First-principles data

1. half-Heusler BiLuPt: MACE-MPA-0 (machine-learned potential) unit cell volume 292.9 Å³, number of formula units Z 4
2. BaSrIn2Sn2 (space group P63/mmc): r2SCAN cell volume 397.2 Å³, number of formula units Z 2, volume per atom 33.10 Å³
3. monoclinic Ga2Se2Te3 (space group C2/m, No. 12): PET-OMAD-S+D3(BJ) (machine-learned potential) conventional cell volume 357.9 Å³, number of atoms in the cell 14
4. rhombohedral LiO3V (space group R-3, No. 148): r2SCAN+U unit cell volume (hexagonal axes) 290.1 Å³, number of atoms in the cell 30, volume per atom 9.670 Å³
5. orthorhombic Co4Fe3Ni5 (space group Pmm2, No. 25): SevenNet-l3i5 (machine-learned potential) volume of the unit cell (12 atoms) 131.7 Å³
6. LaAuAl (space group P-6m2): rev-vdW-DF2 unit cell volume (Z = 1) 71.59 Å³
7. orthorhombic Ag2CdFe2S5 (space group Cmc21, No. 36): r2SCAN cell volume (Z = 4) 868.0 Å³
8. monoclinic ordered MoS1.25Se0.75 (space group Cm, No. 8): rVV10 cell volume V (24 atoms) 470.6 Å³
9. orthorhombic AlFO (space group Pmn21, No. 31): r2SCAN+D4 cell volume 55.62 Å³, number of formula units Z 2, volume per atom 9.270 Å³
10. hexagonal NiP2Ta (space group P63/mmc, No. 194): LDA unit cell volume (8 atoms) 107.9 Å³
11. TaNb3Sb4 (space group Pmm2): r2SCAN cell volume 169.7 Å³, number of atoms in the cell 8
12. cubic AuHfIn (space group F-43m, No. 216): PBEsol cell volume (12 atoms) 261.0 Å³
13. cubic Ag2LaMg (space group Fm-3m, No. 225): PET-OMat-S (machine-learned potential) unit cell volume (Z = 4) 382.6 Å³
14. rhombohedral AlCoGd (space group R-3m, No. 166): r2SCAN unit cell volume (hexagonal axes) 979.0 Å³, number of formula units Z 18, volume per atom 18.13 Å³
15. rhombohedral AgAu2In2Pd3 (space group R3m, No. 160): r2SCAN unit-cell volume (hexagonal axes, 24 atoms) 409.7 Å³
16. LiPtSn (space group F-43m): HSE06 cell volume V (12 atoms) 233.3 Å³, volume per atom 19.44 Å³
17. orthorhombic B5Cr3MnZn (space group Cmcm, No. 63): r2SCAN unit cell volume (40 atoms) 352.0 Å³, volume per atom 8.800 Å³
18. monoclinic HgK3O (space group P21/m, No. 11): r2SCAN unit cell volume 291.3 Å³, number of formula units Z 2, volume per atom 29.13 Å³
19. monoclinic BiFeO3 (space group Pm, No. 6): HSEsol (remark: not the ground state) unit cell volume (Z = 1) 66.23 Å³
20. hexagonal As2Ca2CuFe (space group P-6m2, No. 187): r2SCAN conventional cell volume 122.3 Å³, number of atoms in the cell 6, volume per atom 20.39 Å³
21. monoclinic Ag2Sr (space group C2/c, No. 15): PET-OMAD-S (machine-learned potential) unit-cell volume (12 atoms) 293.9 Å³, volume per atom 24.49 Å³
22. LiSrAs (space group P4/nmm): PBEsol conventional cell volume (Z = 2) 136.1 Å³
23. rhombohedral ordered W0.5Mo0.5O3 (space group R3m, No. 160): PBEsol unit cell volume (hexagonal axes) 335.6 Å³, number of atoms in the cell 24, volume per atom 13.98 Å³
24. TiSiO4 (space group F-43m): PBE cell volume V 502.6 Å³, number of formula units Z 4